DFT results

| compound | space group | case | functional | result |
|---|---|---|---|---|
| Li<sub>7</sub>Nb<sub>7</sub>WO<sub>24</sub> | R3, No. 146 | - | r2SCANh | calculated energy gap including spin-orbit interaction 5.06 eV; density ρ 4.70 g/cc; formation energy with respect to competing phases 45 meV/atom |
| ordered PtTe<sub>1.5</sub>Se<sub>0.5</sub> | C2/m, No. 12 | - | r2SCAN+rVV10 | calculated energy gap including spin-orbit interaction 0.00 eV |
| CaAl0.4Ga3.6O7 | C2/c | random alloy | HSE06 hybrid DFT | calculated energy gap including spin-orbit interaction 4.59 eV; calculated band gap bowing parameter 0.20 eV |
| Sn<sub>3</sub>AsSCl | P2<sub>1</sub>/m, No. 11 | - | r2SCAN+rVV10 | calculated energy gap including spin-orbit interaction 0.00 eV |